DFT results

DFT-r2SCAN run on defect in Si with 3 extra H and 1 missing Si (q = +1, structure 108426) finished: energy from the start = -1.43 eV